Simulation summary

PBEsol+DMFT gives Ni8Sn [I4/mmm, #139] a linear specific heat coefficient γ of 82.350 mJ/(mol K²).
PBEsol+DMFT gives Pd6AlIn [Fm-3m, #225] a linear specific heat coefficient γ of 11.168 mJ/(mol K²).
DFT-r2SCAN gives CaZn2Ga4 [C2/m, #12] an energy above the ground-state hull of 90 meV atom⁻¹, a cohesive energy (E_coh) of 2.57 eV atom⁻¹, a density of states at the Fermi energy of 0.19 per eV per atom, a band-structure Sommerfeld coefficient γ_band of 3.08 mJ/(mol K²) and a mass density of 5.78 g/cm^3.
DFT-r2SCAN gives Ca2ScMgO [P4/mmm] an energy above the ground-state hull of 104 meV atom⁻¹, a cohesive energy (E_coh) of 3.78 eV atom⁻¹, a density of states at the Fermi energy of 0.45 per eV per atom, a band-structure Sommerfeld coefficient γ_band of 5.25 mJ/(mol K²) and a mass density of 2.42 g/cm^3.